Calculated properties

[r²SCAN+rVV10] KPdZr2Te6 (space group R-3): unit cell volume (hexagonal axes, Z = 3) = 1056 Å³
[PET-OMAD-S (machine-learned potential)] BaAg2AlS4 (space group I222): unit cell volume = 353.7 Å³, number of atoms in the cell = 16, volume per atom = 22.11 Å³
[r²SCAN] Pd2GeSi (space group Pmc21): volume of the unit cell = 123.8 Å³, number of formula units Z = 2
[PET-MAD-S 1.6 (machine-learned potential)] scheelite-type strontium molybdate (space group I41/a): volume of the unit cell = 350.4 Å³, number of formula units Z = 4
[r²SCAN] KO4I (space group I41/a): unit cell volume (Z = 4) = 409.8 Å³, volume per atom = 17.07 Å³
[SevenNet-0 (machine-learned potential)] Rb2ZnO2 (space group Ibam): conventional cell volume = 395.8 Å³, number of formula units Z = 4
[r²SCAN] UB12H12 (space group P31c): unit cell volume (50 atoms) = 461.5 Å³
[r²SCAN+rVV10] ScCuPtSn (space group F-43m): conventional cell volume (16 atoms) = 269.7 Å³
[revTPSS] defect chalcopyrite mercury gallium selenide: cell volume = 364.7 Å³, number of formula units Z = 2
[r²SCAN+U] LiCoSbO4 (space group P4122): cell volume (Z = 4) = 311.9 Å³
[optB88-vdW] Pb2Pt2SSe3 (space group P4mm): unit cell volume (8 atoms) = 189.2 Å³
[GGA-PBE] NbMoCN (space group P3m1): unit cell volume = 43.04 Å³, number of atoms in the cell = 4, volume per atom = 10.76 Å³
[r²SCAN] Ni2AgIn (space group P4/mmm): unit cell volume = 57.19 Å³, number of formula units Z = 1
[GGA-PBEsol] Cd3ZnTeSSe2 (space group Cm): conventional cell volume = 431.4 Å³, number of formula units Z = 2
[r²SCAN] FrSb(AsO4)2 (space group P-3): unit cell volume = 209.6 Å³, number of formula units Z = 1
[MACE-MPA-0+D3(BJ) (machine-learned potential)] PbSiI6 (space group C2): conventional cell volume (16 atoms) = 624.3 Å³, volume per atom = 39.02 Å³
[GGA-PBEsol] Ge3Si3N8 (space group P3): volume of the unit cell = 324.2 Å³, number of atoms in the cell = 28, volume per atom = 11.58 Å³
[r²SCAN] chalcopyrite copper gallium disulfide: cell volume V = 297.3 Å³, number of atoms in the cell = 16
[r²SCAN] V3ReFeSb (space group Amm2): unit-cell volume (Z = 4) = 377.8 Å³
[LDA] potassium tetratungstate (space group P6): volume of the unit cell (57 atoms) = 795.7 Å³
[GGA-PBEsol] In2SeS2 (space group Pbcn): volume of the conventional unit cell (Z = 4) = 446.6 Å³
[r²SCAN] Cu2SiSeS2 (space group Cmc21): conventional cell volume (Z = 4) = 444.5 Å³
[SevenNet-0 (machine-learned potential)] silicon carbide (space group P3m1): unit cell volume = 105.0 Å³, number of formula units Z = 5, volume per atom = 10.50 Å³
[GGA-PBEsol] ordered In0.75Al0.25Sb (space group Cm): cell volume V (32 atoms) = 1062 Å³